Within r²SCAN, Mo3 Nb3 Si2 (space group R32) is found to have an E_above_hull of 39 meV atom⁻¹, an E_coh of 6.13 eV per atom, a density of states at the Fermi level of 0.35 per eV per atom, a band value of the electronic specific heat coefficient of 6.48 mJ/(mol K²) and a density of 8.34 g cm⁻³.
Ca1 Ni1 Pa1 S4 (space group P21/m) was studied in r²SCAN, where its E_above_hull equals 66 meV atom⁻¹, its E_coh equals 5.18 eV per atom, its density of states at the Fermi level equals 0.22 per eV per atom, its band value of the electronic specific heat coefficient equals 3.64 mJ/(mol K²), its density equals 5.49 g cm⁻³ and its formation energy per atom including spin-orbit coupling equals -1.619 eV per atom.